compound, space group, theory, remark, mean altermagnetic spin-splitting energy calculated with the HSE06 hybrid functional [eV]
stoiberite (Cu5V2O10), -, a test of r²SCAN+U's magnetic order (no splitting calculated), not an altermagnet, 0.000
La2Y2MnFe3O12, P21/c, HSE06, -, 0.043
CeMnO3, Pnma, a test of r²SCAN+U's magnetic order (no splitting calculated), not an altermagnet, 0.000